When blue bronze K<sub>3</sub>Mo<sub>10</sub>O<sub>30</sub> is calculated with BEEF-vdW, the longitudinal speed of sound is 4.67 km/s, the transverse speed of sound is 2.74 km/s and the Debye temperature is 331 K. Experiment gives K0.30MoO3 (alloy, C2/m) a Debye temperature of 320 K (calorimetric, low-temperature specific heat). When ZrNiRhZn [F-43m] is calculated with r²SCAN, the interband ε2 (3 eV) is 17 and the interband ε2 (5 eV) is 9.8. When Ni (111)/monolayer Sb<sub>2</sub>Te<sub>3</sub> is calculated with r2SCAN+rVV10 with HSE06 band edges (remark: this method failed a lab check: a barrier's change between two contacts, against spectra), the electron barrier is -0.232 eV and the hole barrier is 0.966 eV. We ran r2SCAN+rVV10 on CaGa2Sb2 [R-3m] and found that its field gradient Vzz (Ca) is 0.61 ×10²¹ V/m², its field gradient's asymmetry (Ca) is 0.00, its quadrupole coupling size (Ca) is 0.599 MHz, its highest NQR line (Ca) is 0.128 MHz, its field gradient Vzz (Ga) is -5.50 ×10²¹ V/m² and its field gradient's asymmetry (Ga) is 0.00. When Zn3Ga3Sn [P63/mmc] is calculated with r²SCAN, the reflectance (450 nm) is 86 %, the reflectance (550 nm) is 85 %, the reflectance (633 nm) is 86 % and the reflectance (650 nm) is 85 %. When TiNI [Pmmn] is calculated with r2SCAN+rVV10, the layer thickness between outermost nuclei is 5.78 Å, the layer strain when freed is 0.0 %, the layer spacing in the crystal is 9.03 Å and the shortest contact between layers is 4.18 Å. When SrAcAl<sub>3</sub>O<sub>7</sub> [Cmm2] is calculated with r²SCAN, the hole mass (along b) is 3.3 m_e, the hole mass (along c) is 5.1 m_e and the hole mass (along a) is 25 m_e. We ran r²SCAN on VCr<sub>3</sub>Mn<sub>2</sub> [Cm] and found that its states at the Fermi level is 0.79 per eV per atom.